{"compound": "barium titanium arsenide BaTi₂As₂", "space_group": "I4/mmm", "method": "r²SCAN", "E_form [eV atom⁻¹]": -1.08}
{"compound": "scandium titanium sulfide ScTiS₃", "space_group": "C2/m", "method": "r²SCAN", "E_form [eV atom⁻¹]": -1.85}
{"compound": "scandium manganese boride ScMnB₄", "space_group": "Pbam", "method": "r²SCAN", "E_form [eV atom⁻¹]": -0.71}
{"compound": "Pd₂YSiP", "space_group": "I4mm", "method": "HSE06", "remark": "doubtful: it includes the strain energy of another functional's geometry", "E_form [eV atom⁻¹]": -1.15}
{"compound": "actinium cobalt fluoride AcCoF₆", "space_group": "C2/m", "method": "r²SCAN+U", "E_form [eV atom⁻¹]": -3.35}
{"compound": "PtCuSn2", "space_group": "P-3m1", "method": "r²SCAN", "E_form [eV atom⁻¹]": -0.32}
{"compound": "Ca₉H₁₈TeO₁₇", "space_group": "R3m", "method": "r²SCAN+rVV10", "E_form [eV atom⁻¹]": -1.94}
{"compound": "Ga₂BP₃", "space_group": "Cm", "method": "PET-OMat-S (machine-learned potential)", "E_form [eV atom⁻¹]": -0.25}
{"compound": "Ga₃In₃N₂P₂As₂", "space_group": "P1", "method": "PET-MAD-S 1.6 (machine-learned potential)", "E_form [eV atom⁻¹]": -0.22}
{"compound": "MoNi₁₂Ga₃ intermetallic", "space_group": "P4/mmm", "method": "r²SCAN", "E_form [eV atom⁻¹]": -0.23}
{"compound": "Ir₂SnTe₂S", "space_group": "Pm", "method": "r²SCAN+rVV10", "E_form [eV atom⁻¹]": -0.43}
{"compound": "IrBr₂I₂", "space_group": "Cmmm", "method": "r²SCAN+D3(BJ)", "E_form [eV atom⁻¹]": -0.46}
{"compound": "Mg₃Se₂S", "space_group": "Pm", "method": "r²SCAN+rVV10", "remark": "doubtful: it includes the strain energy of another functional's geometry", "E_form [eV atom⁻¹]": -1.53}
{"compound": "MgAg3Ga", "space_group": "P21/c", "method": "r²SCAN", "E_form [eV atom⁻¹]": -0.08}
{"compound": "yttrium rhodium silicide YRh₂Si₂", "space_group": "I4/mmm", "method": "r²SCAN", "E_form [eV atom⁻¹]": -1.19}
{"compound": "rock salt CaO", "space_group": "Fm3̄m", "method": "r²SCAN", "E_form [eV atom⁻¹]": -3.22, "observed": "formation enthalpy -151.9 kcal/mol (cubic)"}
{"compound": "Ca₂AgZn₆ intermetallic", "space_group": "Fm3̄m", "method": "r²SCAN", "E_form [eV atom⁻¹]": -0.16}
{"compound": "ZrVPt₄Ga₂ intermetallic", "space_group": "P3̄m1", "system": "2 + 2 superlattice", "method": "mBEEF", "remark": "doubtful: it includes the strain energy of another functional's geometry", "E_form [eV atom⁻¹]": -0.89}
{"compound": "FeCoNiPt", "space_group": "Pmm2", "system": "1 + 1 superlattice", "method": "PET-OMat-S (machine-learned potential)", "E_form [eV atom⁻¹]": -0.15}
{"compound": "NaGe₃P₃", "space_group": "Pmc2₁", "method": "rVV10", "E_form [eV atom⁻¹]": -0.19}
{"compound": "MgBaH₂O₂At₂", "space_group": "Cm", "method": "HSE06", "E_form [eV atom⁻¹]": -1.79}
{"compound": "SnCa₂PF₃", "space_group": "R3̄m", "method": "r²SCAN", "E_form [eV atom⁻¹]": -2.92}
{"compound": "PdZn₁₅ intermetallic", "space_group": "P6̄m2", "method": "r²SCAN", "E_form [eV atom⁻¹]": -0.10}
{"compound": "thallium lead copper bromide Tl₂PbCu₂Br₆", "space_group": "C2/m", "method": "r²SCAN+rVV10", "E_form [eV atom⁻¹]": -0.69}